compound & space group & case & functional & net magnetic moment μ [Bohr magnetons per atom] \\
\hline
Zr$_{3}$Cr$_{2}$Ga$_{6}$ & Pmmn, #59 & - & DFT (PBEsol) & 0.00 \\
V$_{4}$C$_{2}$SbS & P-6m2, #187 & - & DFT (r2SCAN) & 0.00 \\
K2Ti2F4BrCl3 & I4mm & - & DFT (r2SCAN) & 0.17 \\
cryolite-type sodium hexafluorochromate(III) & - & - & r2SCAN+U & 0.30 \\
Mn$_{5}$Ge & P-3m1, #164 & - & revTPSS & 2.84 \\
Fe$_{2}$PtPd$_{4}$Ni$_{5}$ & Pm, #6 & (001) biaxial strain, ε = +2.25% & SCAN & 1.00 \\
BaCeGe$_{2}$ & Cmcm, #63 & - & hybrid DFT (HSE06) & 0.42 \\
wurtzite cadmium selenide & - & - & DFT (r2SCAN) & 0.00 \\